Computed values

formula; space group; system; theory; remark; result
MnFe; No. 221; double counting: fixed, bands: r2scan, kelvin: 600; r2SCAN+DMFT at 600 K with a fixed double counting, paramagnetic, with an assumed rate for phonons; -; "electrical resistivity at 600 K from dynamical mean-field theory 92 μΩ cm; S(600 K) from paramagnetic DMFT 1 μV/K"
Sc7C5; No. 12; -; DFT (r2SCAN); -; shortest Sc–C bond length 2.25 angstrom
CuZnCoF6; No. 15; -; r2SCAN+U and HSE06; -; "high-frequency dielectric constant 2.45; lattice contribution to the static dielectric constant 4.09; n 1.56; Δn 0.044; below-bandgap Fresnel reflectance 0.048; optical polarizability 7.97 Å³ per formula unit"
Os; P63/mmc; (0001) surface, ending in Os over Os; DFT (r2SCAN); -; surface energy γ 3.2 J/m²
ScFe2Si2; No. 57; -; DFT (r2SCAN); -; "mass per unit volume 5.37 g/cm³; energy above the convex hull of competing phases -45 meV per atom; E_coh 5.11 eV atom⁻¹"
CaAl9ZrO15(BO3); No. 176; at 600 K; DFT (r2SCAN); -; "cutoff frequency for 50% of the phonon heat transport 112 cm^-1; cutoff frequency for 90% of the phonon heat transport 396 cm^-1"
NaBC4O8; No. 63; (001) slab, top layer O, then O and C, from the bulk band edges; DFT (r2SCAN); -; valence band maximum below the vacuum level 8.1 eV
TiNbVIn; No. 123; double counting: fixed, bands: r2scan, kelvin: 600; r2SCAN+DMFT at 600 K with a fixed double counting, paramagnetic; -; "gap in the paramagnetic DMFT spectral function 0.0 eV; m*/m_band (DMFT) 1.30; Sommerfeld parameter γ per f.u. in dynamical mean-field theory (DMFT) 11.1 mJ/(mol K²); largest long-lived local moment along one axis in paramagnetic DMFT 0.43 μB; max. local √⟨m_z²⟩ (DMFT) 2.00 μB"
C6H6BFO2; No. 14; -; r2SCAN+rVV10; -; "electric field gradient Vzz at B 3.07 ×10²¹ V/m²; asymmetry parameter η of the B EFG tensor 0.41; modulus of the boron nuclear quadrupole coupling e²Qq/h 3.02 MHz; position of the highest-frequency peak in the boron NQR spectrum 1.55 MHz; electric field gradient Vzz at F 27.2 ×10²¹ V/m²; asymmetry parameter η of the F EFG tensor 0.16"
Li2ScInCl6; No. 148; -; r2SCAN+rVV10; -; "modulus of the scandium nuclear quadrupole coupling e²Qq/h 1.93 MHz; position of the highest-frequency peak in the scandium NQR spectrum 0.414 MHz; electric field gradient Vzz at In -3.66 ×10²¹ V/m²; asymmetry parameter η of the In EFG tensor 0.00; modulus of the indium nuclear quadrupole coupling e²Qq/h 68.4 MHz; position of the highest-frequency peak in the indium NQR spectrum 11.4 MHz"
Hf8In2C3N3; P-3m1; -; DFT (r2SCAN); -; "color coordinate L* 79; a* -1; yellowness (b*) 5; CIELAB chroma C* 5"
Y6Bi2SbSe3; No. 12; 121Sb Mössbauer spectrum; r2SCAN+rVV10; -; "isomeric shift of Sb referred to InSb 1.69 mm/s; Sb quadrupole coupling constant -1.13 mm/s; electric field gradient Vzz at Sb 2.57 ×10²¹ V/m²; asymmetry parameter η of the Sb EFG tensor 0.06"
La5SbS4; No. 71; -; r2SCAN+rVV10; -; electronic density of states at the Fermi level N(EF) 0.52 per eV per atom
SiSe2; I4/mcm; electrons; HSE06 + spin-orbit coupling; -; "absolute Seebeck coefficient S(T = 600 K) at doping level N = 1e+18 cm⁻³ -520 μV/K; absolute Seebeck coefficient S(T = 600 K) at doping level N = 1e+19 cm⁻³ -324 μV/K; absolute Seebeck coefficient S(T = 600 K) at doping level N = 1e+20 cm⁻³ -158 μV/K; absolute Seebeck coefficient S(T = 600 K) at doping level N = 1e+21 cm⁻³ -97 μV/K"
TaPt2S2Se4; No. 8; two-dimensional (2D) nanosheet, 1 layer; rVV10; -; E_form -0.4 eV atom⁻¹
WSeTe; No. 12; C2/m order with 65% unlike pairs; EV93; -; calculated bandgap 1.1 eV
perovskite CaRuO3; -; -; DFT (r2SCAN); -; "percent change in lattice parameter a per 1% change in volume 0.26; relative change in lattice constant b (%) for a volume expansion of 1% 0.33; per cent change in c-axis length for a unit-cell volume change of 1 per cent 0.41"
PdPtAu6; No. 123; -; DFT (r2SCAN); -; "wavelength of the dip in reflectivity 520 nm; R at the reflectance dip 50 %"
EuPdP; P63/mmc; -; DFT (r2SCAN); -; "shortest Pd–P bond length 2.39 angstrom; shortest Eu–Pd bond length 3.17 angstrom"
Sc4As3Se; No. 65; V_{As}[0] (site 1 of 2), 32-atom cell; SG4; -; average DOS within approximately ±0.4 eV of the Fermi level 0.338 states/eV per atom
ZnSnP2 (101) [I-42d] grown on CuInSe2 (101) [I-42d], fit 2; -; -; r2SCAN+rVV10; -; d_min across the interface 2.18 angstrom
Rh4SnGe3; No. 6; -; DFT (r2SCAN); -; product of resistivity and electron mean free path along the least favourable axis 31.7 ×10⁻¹⁶ Ω m²
Sn3TeSeS; P21/m; holes; r2SCAN + spin-orbit coupling; The undoped crystal's own electrons and holes change the coefficient by 10 μV/K or more up to 10¹⁹ per cm³ at 600 K and up to 10¹⁹ at 900 K, and the second set's often at heavier doping and lower temperature too. Those values, of which some even have their sign reversed, hang on the gap, and on giving electrons and holes the same relaxation time. r2SCAN usually makes a gap too narrow. HSE06 gives these bands a gap of 0.54 eV; "absolute Seebeck coefficient S(T = 300 K) at doping level N = 1e+18 cm⁻³ 449 μV/K; absolute Seebeck coefficient S(T = 300 K) at doping level N = 1e+19 cm⁻³ 260 μV/K; absolute Seebeck coefficient S(T = 300 K) at doping level N = 1e+20 cm⁻³ 108 μV/K; absolute Seebeck coefficient S(T = 300 K) at doping level N = 1e+21 cm⁻³ 32 μV/K"
Ca3CdO4; No. 139; -; DD-r2SCANH with spin-orbit coupling; -; calculated bandgap 4.4 eV